Task: estimate the r²SCAN+rVV10 with HSE06 band edges result for P63mc CdS(10-10) on P21/c GeS2(001).
Answer: valence-band edge of the film above that of the substrate 0.811 eV and conduction-band edge of the film above that of the substrate -0.456 eV

Task: estimate the r²SCAN+rVV10 with HSE06 band edges result for cubic CdS(110) grown on YPtSb(110).
Answer: valence-band edge of the film above that of the substrate -2.13 eV and conduction-band edge of the film above that of the substrate -0.663 eV

Q: What does hybrid DFT (HSE06) give for GaAs(110) grown on Ga₂AsP(100) [zincblende (110)], coincidence cell 3 (remark: this method missed its lab check)?
A: The valence-band edge of the film above that of the substrate is 0.16 eV and the conduction-band edge of the film above that of the substrate is -0.27 eV.

Task: estimate the r²SCAN+rVV10 with HSE06 band edges result for TiCoSb(110) grown on BaSrTi₂O₆(100) [perovskite (110)].
Answer: valence-band edge of the film above that of the substrate 2.98 eV and conduction-band edge of the film above that of the substrate 1.08 eV

Q: What does r²SCAN+rVV10 with HSE06 band edges give for I-42d CuInSe2(110) on P-4m2 AlInAs2(112) [zincblende (110)], fit 2 (remark: not checked against measurements)?
A: The valence-band edge of the film above that of the substrate is -0.08 eV and the conduction-band edge of the film above that of the substrate is -0.73 eV.

Q: What does r²SCAN+rVV10 with HSE06 band edges give for CaF₂(111) grown on CaCO₃(0001)?
A: The valence-band edge of the film above that of the substrate is -2.39 eV and the conduction-band edge of the film above that of the substrate is -0.03 eV.

Q: What does r²SCAN+rVV10 with HSE06 band edges give for cubic GeTe(111) grown on hexagonal ZnS(101̄0) [4H polytype]?
A: The valence-band edge of the film above that of the substrate is 1.70 eV and the conduction-band edge of the film above that of the substrate is -1.46 eV.

Task: estimate the r²SCAN+rVV10 with HSE06 band edges result for NbRuSb(100) grown on CaSe(100), coincidence cell 2.
Answer: valence-band edge of the film above that of the substrate 1.78 eV and conduction-band edge of the film above that of the substrate -0.0751 eV

Q: What does r²SCAN+rVV10 with HSE06 band edges give for ZnSnP₂(110) grown on cubic CdS(110) (remark: not checked against measurements)?
A: The valence-band edge of the film above that of the substrate is 0.98 eV and the conduction-band edge of the film above that of the substrate is 0.59 eV.

Task: estimate the r²SCAN+rVV10 with HSE06 band edges result for Pm-3m CsCl(110) on Fddd Ag2SeO4(011).
Answer: valence-band edge of the film above that of the substrate -0.825 eV and conduction-band edge of the film above that of the substrate 3.73 eV

Q: What does r²SCAN+rVV10 with HSE06 band edges give for ScAl₃C₃(0001) grown on KLaO₂(0001)?
A: The valence-band edge of the film above that of the substrate is 4.99 eV and the conduction-band edge of the film above that of the substrate is 0.59 eV.

Task: estimate the r²SCAN+rVV10 with HSE06 band edges result for SrO₂(001) grown on Sr₂TiO₄(001).
Answer: valence-band edge of the film above that of the substrate -0.75 eV and conduction-band edge of the film above that of the substrate 0.42 eV